Simulation summary

* Fe2ZrSi2 in I4/mmm, No. 139: PBEsol volume of the unit cell (Z = 2) 134.3 Å³, volume per atom 13.43 Å³
* Ag2Au in I4/mmm: PBEsol conventional cell volume (6 atoms) 100.4 Å³
* LiAl3As2Se2 in P-4m2, No. 115: r²SCAN unit-cell volume 183.8 Å³, number of atoms in the cell 8
* K2CuSb in Cmcm, No. 63: r2SCAN+rVV10 volume of the conventional unit cell (Z = 4) 506.7 Å³, volume per atom 31.67 Å³
* Re6BeB2 in P6_222, No. 180: r²SCAN volume of the unit cell (Z = 6) 630.2 Å³
* Ga3PAs2 in I-4m2, No. 119: PBE volume of the unit cell 272.5 Å³, number of formula units Z 2
* ScZrOs2 in Fm-3m, No. 225: r²SCAN cell volume 270.9 Å³, number of formula units Z 4
* H-phase Ti2AlN: r2SCAN+rVV10 unit cell volume 104.0 Å³, number of formula units Z 2
* GaAlBi2 in P3m1, No. 156: PBEsol volume of the conventional unit cell 127.3 Å³, number of formula units Z 1
* ZrZnGa2 in P4/mmm, No. 123: r²SCAN unit cell volume 66.08 Å³, number of formula units Z 1
* B8 barium monoxide: r2SCAN+rVV10 conventional cell volume 80.88 Å³, number of formula units Z 2
* Ag6V2F9 in P1: r2SCAN+U unit-cell volume 474.3 Å³, number of formula units Z 2, volume per atom 13.95 Å³
* Ti2ZrCo3 in P4/mmm, No. 123: PBEsol volume of the conventional unit cell (6 atoms) 80.78 Å³
* LaInF4 in C2/c, No. 15: PBEsol cell volume V 502.2 Å³, number of formula units Z 4
* Ca2NiAu3Ga4 in P-4m2: r2SCAN+rVV10 cell volume V 189.8 Å³, number of formula units Z 1
* Au3Al in Imm2, No. 44: EAM (force field) (remark: doubtful: it relaxed to a cell whose proportions differ from the given one's by over 8%) cell volume (Z = 2) 136.8 Å³